crystal & space group & method & result \\
\hline
MoRuGe & P-6m2 & SCAN & unit cell volume 42.96 Å³; number of atoms in the cell 3 \\
NbWS$_{4}$ & Pm & GFN1-xTB (tight binding) & unit cell volume (6 atoms) 98.31 Å³ \\
ZnY$_{6}$Ag & P-6m2 & SevenNet-l3i5 (machine-learned potential) & unit cell volume 218.8 Å³; number of formula units Z 1 \\
NaLuSe$_{2}$ & R-3m & hybrid DFT (HSE06) & unit cell volume (hexagonal axes) 298.2 Å³; number of formula units Z 3 \\
FeCo$_{2}$Rh$_{9}$ & P-3m1 & DFT (r2SCAN) & unit cell volume 160.2 Å³; number of formula units Z 1; volume per atom 13.35 Å³ \\
rhombohedral BaBiO$_{3}$ & R-3 & DFT (PBEsol) & unit cell volume (hexagonal axes, 30 atoms) 491.8 Å³ \\
CuNi$_{2}$AuIn$_{2}$ & Cmmm & PET-OMAD-S (machine-learned potential) & unit cell volume (12 atoms) 200.9 Å³; volume per atom 16.74 Å³ \\
InS & P6$_{3}$mc & PET-OMat-S (machine-learned potential) & unit cell volume 116.1 Å³; number of atoms in the cell 4; volume per atom 29.03 Å³ \\
CaTa$_{3}$O$_{8}$ & Cm & DFT (r2SCAN) & unit cell volume 345.3 Å³; number of atoms in the cell 24; volume per atom 14.39 Å³ \\
Na$_{5}$SbS$_{4}$ & Cmc2$_{1}$ & DFT (r2SCAN) & unit cell volume (Z = 4) 1035 Å³ \\
CsBe$_{2}$Cl$_{5}$ & C2 & DFT (r2SCAN) & unit cell volume 411.0 Å³; number of atoms in the cell 16 \\
WMo$_{2}$Se$_{4}$Te$_{2}$ & P3m1 & rev-vdW-DF2 & unit cell volume 204.6 Å³; number of atoms in the cell 9 \\
Nb2PtNi & P4/mmm & DFT (PBEsol) & unit cell volume 59.52 Å³; number of atoms in the cell 4 \\
GeC & P6$_{3}$/mmc & MACE-MPA-0 (machine-learned potential) & unit cell volume 45.82 Å³; number of formula units Z 2; volume per atom 11.46 Å³ \\
MoIr$_{2}$Al & P4/mmm & DFT (PBEsol) & unit cell volume (4 atoms) 55.84 Å³ \\
hafnon (HfSiO$_{4}$) & - & DFT (r2SCAN) & unit cell volume 258.7 Å³; number of formula units Z 4; volume per atom 10.78 Å³ \\